DFT results

Within DFT-PBE, Zn2BeO3 (zinc beryllium oxide) (space group Cc, monoclinic) is found to have a magnetic moment of 0.00 μB/formula unit.

Within DFT (r2SCAN), Sc2In4O9 (scandium indium oxide) (space group P-3c1, trigonal) is found to have a magnetic moment of 0.00 μB/formula unit.

Within r2SCAN+D4, GdAgGe (gadolinium silver germanide) (space group P-62m, hexagonal) (remark: in its own antiferromagnetic order) is found to have a magnetic moment of 0.00 μB/formula unit.

AsErOZn (space group P4/nmm, tetragonal) was studied in DFT (r2SCAN) (remark: 4f moments left out), where its magnetic moment equals 0.00 μB/formula unit.

CoNiGe2 (cobalt nickel germanide) (space group P4/mmm, tetragonal) was studied in DFT (r2SCAN) (remark: another spin order may be lower), where its magnetic moment equals 0.91 μB/formula unit.

Within DFT (r2SCAN), CuSc3O6 (copper scandium oxide) (space group R-3, rhombohedral) is found to have a magnetic moment of 0.00 μB/formula unit.

Within DFT (r2SCAN), LaLuGa2O6 (lanthanum lutetium gallium oxide) (space group Ibca, orthorhombic) is found to have a magnetic moment of 0.00 μB/formula unit.

Within DFT (r2SCAN), CaZnOS (space group P63mc) is found to have a magnetic moment of 0.00 μB/formula unit.

ReFe4 (space group I4/mmm) was studied in rVV10, where its magnetic moment equals 8.85 μB/formula unit.

Within DFT-PBEsol, intermetallic MnCoPtNi (space group P4mm, tetragonal) (remark: another spin order may be lower) is found to have a magnetic moment of 6.24 μB/formula unit.

FeS2Cl5 (space group P1) was studied in DFT (r2SCAN), where its magnetic moment equals 0.00 μB/formula unit.

K2CdGe2F12 (space group I-4) was studied in DFT (r2SCAN), where its magnetic moment equals 0.00 μB/formula unit.

Co3ReO6 (cobalt rhenium oxide) (space group P-1, triclinic) was studied in r2SCAN+U, where its magnetic moment equals 0.00 μB/formula unit.

BaO6PrSbSr (space group F-43m, cubic) was studied in DFT (r2SCAN) (remark: 4f moments left out), where its magnetic moment equals 0.00 μB/formula unit.

C15 HfMo2 was studied in AM05, where its magnetic moment equals 0.00 μB/formula unit.

Within r2SCAN+U, Li2Fe3O5 (space group P1) is found to have a magnetic moment of 10.0 μB/formula unit.

Within DFT (r2SCAN), Ti5Tl (space group Cmmm) is found to have a magnetic moment of 0.00 μB/formula unit.

Within r2SCAN+rVV10, Ga2Sb2Te5 (space group P3m1) is found to have a magnetic moment of 0.00 μB/formula unit.

Cu2GeMgSe4 (space group I-4, tetragonal) was studied in DFT (r2SCAN), where its magnetic moment equals 0.00 μB/formula unit.

Within r2SCAN+rVV10, intermetallic TbYPt6 (space group Fm-3m, cubic) (remark: 4f moments left out) is found to have a magnetic moment of 0.00 μB/formula unit.

Within r2SCAN+rVV10, B2Cd2F14Ni (space group P-3, trigonal) is found to have a magnetic moment of 0.00 μB/formula unit.

Within DFT-PBEsol, Ba3CaFe2Se9 (barium calcium iron selenide) (space group P3m1, trigonal) (remark: not the ground state) is found to have a magnetic moment of 0.03 μB/formula unit.

CuSiO3 (space group P-1) was studied in r2SCAN+U (remark: the magnetic order is undecided), where its magnetic moment equals 0.00 μB/formula unit.

Within r2SCAN+rVV10, Li2S (lithium sulfide) (space group P-62m, hexagonal) is found to have a magnetic moment of 0.00 μB/formula unit.

HgGa2S2 (mercury gallium sulfide) (space group P3m1, trigonal) was studied in r2SCAN+rVV10, where its magnetic moment equals 0.00 μB/formula unit.

RuBiO4 (ruthenium bismuth oxide) (space group Cmcm, orthorhombic) was studied in rSCAN (remark: other calculations of this phase find no net moment), where its magnetic moment equals 1.06 μB/formula unit.

Within DFT-PBE, NaInI4 (sodium tetraiodoindate) (space group F222, orthorhombic) is found to have a magnetic moment of 0.00 μB/formula unit.

KMg(CO3)(HCO3)·H2O (space group P1, triclinic) was studied in DFT (r2SCAN), where its magnetic moment equals 0.00 μB/formula unit.

intermetallic Hf6NiPd (space group Pm-3, cubic) was studied in DFT (r2SCAN), where its magnetic moment equals 0.00 μB/formula unit.

intermetallic Co2MnPd (space group P4/nmm, tetragonal) was studied in HISS (remark: another spin order may be lower), where its magnetic moment equals 7.49 μB/formula unit.

Within r2SCAN+rVV10, K2PbNpCl8 (space group P2/m) is found to have a magnetic moment of 3.0 μB/formula unit.

intermetallic FePtGa (space group P63/mmc, hexagonal) was studied in DFT (r2SCAN), where its magnetic moment equals 3.13 μB/formula unit.